hexagonal Sc3In in P63/mmc was studied in rev-vdW-DF2, where its E$_{form}$ equals -0.32 eV atom⁻¹. Nb4AlC3 in P63/mmc was studied in BEEF-vdW, where its E$_{form}$ equals -0.56 eV atom⁻¹. Within r²SCAN, Ge$_{4}$Ni$_{5}$Sr$_{2}$ in Fmmm, no. 69 is found to have an E$_{form}$ of -0.42 eV atom⁻¹. Within r²SCAN, Ba$_{6}$Bi$_{2}$O$_{18}$Te$_{3}$ in Immm, no. 71 is found to have an E$_{form}$ of -2.15 eV atom⁻¹. Mg$_{3}$O$_{12}$S$_{2}$Se in I4$_{1}$/amd, no. 141 was studied in HSEsol, where its E$_{form}$ equals -1.85 eV atom⁻¹. Within r²SCAN+rVV10, BiFeNiS$_{2}$Sb in P2$_{1}$, no. 4 is found to have an E$_{form}$ of -0.24 eV atom⁻¹. AuIn$_{2}$S in R$\bar{3}$m, no. 166 was studied in r²SCAN, where its E$_{form}$ equals -0.43 eV atom⁻¹. tungsten(IV) telluride in P6$_{3}$/mmc, no. 194 was studied in r²SCAN+rVV10, where its E$_{form}$ equals 0.03 eV atom⁻¹. Experimentally, WTe2 (Pmn21) has a formation enthalpy of -38 kJ/mol, or -0.131 eV/atom (single crystal, 298.15 K, fluorine combustion calorimetry). Mg$_{2}$Ni$_{3}$O$_{8}$ in C2/m, no. 12 was studied in r²SCAN+U, where its E$_{form}$ equals -1.46 eV atom⁻¹. Ba2CdH6 in Fm-3m was studied in PET-OMAD-S (machine-learned potential), where its E$_{form}$ equals -0.35 eV atom⁻¹. O$_{3}$RaZr in Pm$\bar{3}$m, no. 221 was studied in r²SCAN+rVV10, where its E$_{form}$ equals -3.60 eV atom⁻¹. Within r²SCAN, Fe$_{2}$Mn$_{2}$Si$_{5}$V$_{2}$ in Ibam, no. 72 is found to have an E$_{form}$ of -0.41 eV atom⁻¹. A randomly substituted solid solution of Ni$_{0.125}$Cu$_{0.875}$WO$_{4}$ in P2/c, no. 13 was studied in r²SCAN+U (remark: The cell didn't keep the structure that is given, since it was strained by 6%, so its values are those of a distorted form), where its E$_{form}$ equals -1.76 eV atom⁻¹. CrCu$_{4}$Se$_{4}$ in I$\bar{4}$2m, no. 121 was studied in r²SCAN, where its E$_{form}$ equals -0.29 eV atom⁻¹. CaPd$_{2}$Sb in Pnma, no. 62 was studied in r²SCAN, where its E$_{form}$ equals -0.84 eV atom⁻¹. Within r²SCAN, BaSr2WN4 in Pbca is found to have an E$_{form}$ of -1.20 eV atom⁻¹. Within PBE0, spherocobaltite (cobaltous carbonate) is found to have an E$_{form}$ of -1.54 eV atom⁻¹. Experimentally, CoCO3 (R-3c) has a formation enthalpy of -713 kJ/mol, or -1.478 eV/atom (298 K). Within r²SCAN+U, O$_{9}$SiV$_{4}$ in Pc, no. 7 is found to have an E$_{form}$ of -2.52 eV atom⁻¹. Within HSE06, Ag$_{2}$O$_{4}$RhTl in P$\bar{3}$1m, no. 162 is found to have an E$_{form}$ of -0.54 eV atom⁻¹. Within MS1, NaAg2InCl6 in R3 (remark: doubtful: it includes the strain energy of another functional's geometry) is found to have an E$_{form}$ of -1.01 eV atom⁻¹. Within r²SCAN, INaO$_{6}$Ti in P$\bar{3}$1c, no. 163 is found to have an E$_{form}$ of -1.62 eV atom⁻¹. Ga$_{6}$LaPd in P4/mmm, no. 123 was studied in r²SCAN, where its E$_{form}$ equals -0.58 eV atom⁻¹. Within MACE-MPA-0 (a learned potential that was trained on PBE), at its own relaxed structure and not DFT's, dinickel phosphide in P$\bar{6}$2m, no. 189 is found to have an E$_{form}$ of -0.49 eV atom⁻¹. In experiments on Ni2P (P-62m), the formation enthalpy is -184.9 kJ/mol, or -0.6388 eV/atom (hexagonal, 298 K). ZrTcSb in I4/mmm was studied in r²SCAN, where its E$_{form}$ equals -0.55 eV atom⁻¹. Within PET-OMAD-S (machine-learned potential), Al$_{2}$GaP$_{3}$ in R3, no. 146 is found to have an E$_{form}$ of -0.51 eV atom⁻¹. AlIrLiNb in F$\bar{4}$3m, no. 216 was studied in r²SCAN, where its E$_{form}$ equals -0.75 eV atom⁻¹. Within r²SCAN+rVV10, AgCu$_{2}$Se$_{2}$ in P$\bar{4}$m2, no. 115 is found to have an E$_{form}$ of -0.10 eV atom⁻¹. AlF$_{9}$In$_{2}$ in P321, no. 150 was studied in r²SCAN, where its E$_{form}$ equals -3.13 eV atom⁻¹. Within HSE06, Nb10Ge7 in P-31m is found to have an E$_{form}$ of -0.59 eV atom⁻¹. ScCoRhGa in F-43m was studied in r²SCAN, where its E$_{form}$ equals -0.67 eV atom⁻¹. Al$_{2}$MgO$_{6}$Si in Cmcm, no. 63 was studied in r²SCAN, where its E$_{form}$ equals -3.14 eV atom⁻¹. Within r²SCAN+U, Mn$_{7}$O$_{24}$P$_{6}$ in P$\bar{1}$, no. 2 is found to have an E$_{form}$ of -2.37 eV atom⁻¹.